Calculated properties

Task: estimate the r2SCAN+rVV10 result for Li2PmTbTe4 (P2/m) (remark: 4f levels left out).
Answer: E$_{hull}$ 0.0 meV per atom, theoretical density 5.91 g/cc and heat of formation with spin-orbit effects included -1.515 eV atom⁻¹

Q: What does r2SCAN give for In$_2$Ni$_2$Mg (Pmmn, orthorhombic)?
A: The shear modulus is 42.8 GPa, the modulus of elasticity is 112 GPa, the ν is 0.30, the theoretical density is 7.16 g/cc, the inverse volume compressibility is 94.2 GPa and the Ranganathan–Ostoja-Starzewski anisotropy index is 0.16.

Task: estimate the HSE06 result for an Os vacancy defect (v$_\text{Os}$) in marcasite-type osmium ditelluride (remark: further charges may be stable).
Answer: acceptor ionization energy (0/1-) 0.31 eV, (0/1-) defect level below the bottom of the conduction band 0.81 eV, (1-/2-) defect level above the top of the valence band 0.54 eV and (1-/2-) defect level below the bottom of the conduction band 0.59 eV

Q: What does r2SCAN give for SrCaPdO3 (Imm2)?
A: The calculated band gap E$_g$ is 0.69 eV.